formula	space group	theory	result
BaMgF₂Cl₂	R-3m, #166	DFT-PBE	volume of the unit cell (hexagonal axes, 18 atoms) 414.5 Å³; volume per atom 23.03 Å³
Cu₃Be₄Al₅O₁₆	P-1, #2	r2SCAN+U	volume of the unit cell 234.6 Å³; number of atoms in the cell 28; volume per atom 8.380 Å³
La₂Os₂Co	Cmce, #64	DFT-PBE	volume of the unit cell (Z = 4) 435.2 Å³; volume per atom 21.76 Å³
CaLaNi₁₇	R3m, #160	DFT-r2SCAN	volume of the unit cell (hexagonal axes) 715.9 Å³; number of atoms in the cell 57
MgPd₆Pt	Fm-3m, #225	DFT-r2SCAN	volume of the unit cell (32 atoms) 479.0 Å³
Si₂O₃F₂	R-3m, #166	DFT-r2SCAN	volume of the unit cell (hexagonal axes) 283.9 Å³; number of atoms in the cell 21; volume per atom 13.52 Å³
cotunnite-type BaH₂	-	PET-OMat-S+D3(BJ) (machine-learned potential)	volume of the unit cell (Z = 4) 217.0 Å³
Li2Ca2Ta3O10	I4/mmm	DFT-r2SCAN	volume of the unit cell 408.0 Å³; number of formula units Z 2
YSc₄GaN₆	P-3m1, #164	DFT-r2SCAN	volume of the unit cell 139.6 Å³; number of atoms in the cell 12
Zr5CuBi3	P63/mcm	DFT-r2SCAN	volume of the unit cell 394.2 Å³; number of formula units Z 2; volume per atom 21.90 Å³
D019 Ti3Ga	P63/mmc	PET-MAD-S 1.6+D3(BJ) (machine-learned potential)	volume of the unit cell (8 atoms) 127.2 Å³; volume per atom 15.90 Å³
SmIrGe	Pnma, #62	DFT-PBE	volume of the unit cell 236.6 Å³; number of formula units Z 4; volume per atom 19.72 Å³
alpha-quartz SiO₂	-	DFT-r2SCAN	volume of the unit cell 113.9 Å³; number of formula units Z 3; volume per atom 12.66 Å³
Ni3Fe2TcO8	R-3m	DFT-r2SCAN	volume of the unit cell (hexagonal axes) 436.0 Å³; number of atoms in the cell 42
Na3Ba2CaP2Sb	Amm2	AM05	volume of the unit cell (Z = 2) 507.5 Å³
YIn2N3	C2/c	DFT-r2SCAN	volume of the unit cell 320.6 Å³; number of formula units Z 4